{"formula": "Pd-Cu compound Pd3Cu7", "sg": "C2/m, #12", "xc": "MEAM (force field)", "unit-cell volume [Å³]": 243.2, "number of formula units Z": 2, "volume per atom [Å³]": 12.16}